MgZn4Se5 (P3m1) by r2SCAN meta-GGA => B/G ratio 2.37, longitudinal sound velocity vL 4.45 km/s, shear sound velocity 2.31 km/s, average elastic wave velocity vm 2.58 km/s, θ_Debye 269 K, minimum lattice thermal conductivity κ_min 0.62 W m-1 K-1